## KTlCdSnS4 in I222
GGA-PBEsol results
unit-cell volume (16 atoms): 395.8 Å³

## K₄CaNp₃O₁₂ in Im3̄m
r²SCAN results
volume of the unit cell: 621.6 Å³
number of atoms in the cell: 40

## LuReO2N2 in Cmcm
GGA-PBE results
cell volume V (24 atoms): 379.7 Å³

## Lu2ScBiO6 in R3
GGA-PBEsol results
unit cell volume (hexagonal axes): 408.1 Å³
number of atoms in the cell: 30

## CaNi₂Pb₂O₇ in Cmc2₁
PBE+U results
conventional cell volume (Z = 4): 610.6 Å³
volume per atom: 12.72 Å³

## NaCaAs in F4̄3m
PET-OMAD-S (machine-learned potential) results
cell volume V: 325.3 Å³
number of atoms in the cell: 12

## PtPdSi2 in Pmn21
MACE-MPA-0 (machine-learned potential) results
cell volume V (Z = 2): 119.6 Å³

## barite-type RbClO₄
r²SCAN results
cell volume V: 400.3 Å³
number of atoms in the cell: 24
volume per atom: 16.68 Å³